Computed values

Compound & Symmetry & Method & Theoretical band gap [eV] \\
\hline
Sr₃Si₂As₄ & C2/c, monoclinic & HSE06 hybrid DFT & 1.54 \\
Ca2InBiSb & P21/m & HSE06 hybrid DFT & 0.00 \\
H₂P₂ZrO₆ & P3̄m1, trigonal & HSE06+D3 & 6.17 \\
RhAsSe & P2₁3, cubic & AM05 & 0.89 \\